Sn3NbS2Se3 [P3m1, trigonal]
functional: rVV10
enthalpy of formation: -0.33 eV atom⁻¹

Fe6IrPdAl8 [I4/mmm]
functional: vdW-DF-C09
net magnetization: 0.20 μB/atom

Ti3Nb3Ir2 [Pmm2, orthorhombic]
functional: HISS
calculated VBM–CBM gap: 0.00 eV

InAlAs2 [R3m, rhombohedral], Fe-on-In substitution, at the chemical potential limit most favorable to the defect
functional: r²SCAN+rVV10 with HSE06 band edges
defect formation energy at the valence band maximum (q = +2): 1.64 eV
defect formation energy at the valence band maximum (q = +1): 1.04 eV
defect formation energy at the valence band maximum (q = 0): 0.91 eV
defect formation energy at the valence band maximum (q = -1): 1.73 eV
defect formation energy at the valence band maximum (q = -2): 3.55 eV

Rb2CoF6 [Fm-3m, cubic]
functional: r²SCAN+U
modulus of rigidity: 9.5 GPa
Young's modulus: 25.0 GPa
Poisson's ratio (μ): 0.31
crystallographic density Dx: 3.82 g cm⁻³
bulk modulus B: 21.8 GPa
universal anisotropy factor AU: 0.09

Bi2Te2Se(0001)/BaO2H2(001)
functional: r²SCAN+rVV10 with HSE06 band edges
valence band lineup (Bi2Te2Se measured from BaO2H2): 0.560 eV
conduction band lineup (Bi2Te2Se measured from BaO2H2): -5.62 eV

AgCuRhO4 [Imma]
functional: r²SCAN+U
net magnetization: 0.14 T
DOS spin polarization at EF: -90 %

NaTlMgTiNbTe5 [Pm, monoclinic]
functional: DFT (r2SCAN)
average volume per atom: 27.6 Å3/atom

ZnGeN2(100) slab [P21/c, monoclinic], Zn termination above N, from the bulk band edges
functional: DFT (r2SCAN)
VBM depth below vacuum: 5.58 eV

Ba4YMg5 [P4/mmm, tetragonal]
functional: DFT (r2SCAN)
modulus of rigidity: 13.2 GPa
Young's modulus: 32.4 GPa
Poisson's ratio (μ): 0.23
crystallographic density Dx: 3.28 g cm⁻³
bulk modulus B: 20.0 GPa
universal anisotropy factor AU: 1.9

Cd0.5Mg0.5SiAs2 [I-42d, tetragonal], chemically disordered alloy
functional: DFT (r2SCAN)
heat of mixing: -0.6 meV per atom
interaction parameter of mixing Ω_mix: -0.010 eV per shared site
crystallographic density Dx: 4.32 g cm⁻³
volume expansion relative to Vegard's rule: 0.0 %

BaPdH6 [R-3m, rhombohedral]
functional: DFT-PBEsol
directionally averaged hole effective mass (harmonic mean): 0.518 m_0
Voigt–Reuss–Hill shear modulus: 19.11 GPa
Young's modulus (Voigt–Reuss–Hill average): 48.12 GPa
c11: 64.83 GPa
c12: 16.84 GPa

SrMgPt [P4/nmm, tetragonal], elements: metals
functional: DFT (r2SCAN)
E_form of the lowest-energy stoichiometric antisite pair: 1.74 eV

TaNb2Se4 [C2/m]
functional: DFT (r2SCAN)
principal component of the electric field gradient at the tantalum site: -7.62 ×10²¹ V/m²
electric field gradient asymmetry η at the tantalum nucleus: 0.47
Ta NQCC (absolute value): 584 MHz
highest-frequency Ta NQR line: 122 MHz
principal component of the electric field gradient at the niobium site: 1.40 ×10²¹ V/m²
electric field gradient asymmetry η at the niobium nucleus: 0.85

InSiS3 [P-31m, trigonal]
functional: r²SCAN+rVV10 and r²SCAN
αe: 0.672
polaron binding energy for electrons: 22 meV
electron polaron mass: 0.25 m_0
Fröhlich α (holes): 1.95
polaron binding energy for holes: 65 meV
polaron-renormalized hole effective mass: 2.4 m_0

CaAgZnIn [F-43m, cubic]
functional: DFT (r2SCAN)
average volume per atom: 20.9 Å3/atom